Pb$_{2}$SeTe (#166) was studied in PET-MAD-S 1.6 (machine-learned potential), where its unit cell volume (hexagonal axes) equals 388.6 Å³ and its number of formula units Z equals 3.

Within DFT (PBEsol), Cd$_{2}$MgS$_{4}$Zn (#160) is found to have a unit cell volume (hexagonal axes) of 546.1 Å³, a number of formula units Z of 3 and a volume per atom of 22.75 Å³.

Cl$_{3}$PbTl (#161) was studied in r2SCAN+rVV10, where its unit cell volume (hexagonal axes, 30 atoms) equals 931.2 Å³.

Within DFT (LDA), LiNi2Sn (Fm-3m) is found to have a unit cell volume of 199.6 Å³, a number of formula units Z of 4 and a volume per atom of 12.48 Å³.

Within DFT (r2SCAN), Nb$_{3}$Zr (#129) is found to have a unit cell volume of 309.3 Å³ and a number of formula units Z of 4.

Within hybrid DFT (HSE06), Cu$_{2}$Ti$_{3}$ (#139) is found to have a unit cell volume (Z = 2) of 148.9 Å³.

HfSe$_{6}$Zr$_{2}$ (#164) was studied in DFT (LDA) (remark: doubtful: it relaxed to a cell whose proportions differ from the given one's by over 8%), where its unit cell volume (Z = 1) equals 199.3 Å³ and its volume per atom equals 22.14 Å³.

HgB₂GeO₆ (R3̄) was studied in DFT (r2SCAN), where its unit cell volume (hexagonal axes) equals 302.8 Å³ and its number of formula units Z equals 3.

BiFe$_{2}$O$_{6}$Ti (#146) was studied in DFT (PBEsol), where its unit cell volume (hexagonal axes, 30 atoms) equals 338.1 Å³.

Ca$_{4}$O$_{11}$Ti$_{4}$ (#1) was studied in r2SCAN+U, where its unit cell volume (19 atoms) equals 226.3 Å³.

ordered Ba$_{3}$V$_{2}$Se$_{0.5}$S$_{7.5}$ (#9) was studied in DFT (r2SCAN), where its unit cell volume equals 3061 Å³, its number of atoms in the cell equals 104 and its volume per atom equals 29.43 Å³.

LaCuO3 (R-3c) was studied in HSEsol, where its unit cell volume (hexagonal axes) equals 331.9 Å³ and its number of formula units Z equals 6.

Hf$_{2}$Si$_{6}$Ti (#21) was studied in PET-OMAD-S (machine-learned potential), where its unit cell volume (18 atoms) equals 273.4 Å³.

Within PET-OMAD-S (machine-learned potential), ordered AlAs$_{0.5}$P$_{0.5}$ (#115) is found to have a unit cell volume of 86.51 Å³ and a number of atoms in the cell of 4.

Within TM, CuNiSi$_{2}$Zr (#119) is found to have a unit cell volume (Z = 2) of 136.9 Å³.

CuSe$_{2}$Y (#12) was studied in HSE12s, where its unit cell volume (Z = 4) equals 379.6 Å³ and its volume per atom equals 23.73 Å³.

Al$_{5}$Rh$_{4}$Ru (#123) was studied in r2SCAN+rVV10, where its unit cell volume (Z = 1) equals 131.1 Å³.

Hf$_{2}$NPtTi (#123) was studied in DFT (r2SCAN), where its unit cell volume equals 77.85 Å³, its number of atoms in the cell equals 5 and its volume per atom equals 15.57 Å³.

Within PW91, Hg$_{3}$S$_{2}$Se (#156) is found to have a unit cell volume of 169.5 Å³ and a number of formula units Z of 1.

Within DFT (r2SCAN), Al$_{4}$SrZn$_{3}$ (#123) is found to have a unit cell volume of 153.6 Å³, a number of formula units Z of 1 and a volume per atom of 19.20 Å³.

Within PET-OMat-S+D3(BJ) (machine-learned potential), Ca2NH (P-3m1) is found to have a unit cell volume of 62.85 Å³ and a number of formula units Z of 1.

BiO$_{6}$SbSr (#149) was studied in DFT (r2SCAN), where its unit cell volume equals 137.4 Å³, its number of atoms in the cell equals 9 and its volume per atom equals 15.27 Å³.

La2CoNiN (P4/mmm) was studied in DFT (PBEsol), where its unit cell volume equals 91.85 Å³ and its number of formula units Z equals 1.

Within CHGNet 0.3.0 (machine-learned potential), Na3As-type Na$_{3}$Sb is found to have a unit cell volume of 242.9 Å³, a number of atoms in the cell of 8 and a volume per atom of 30.37 Å³.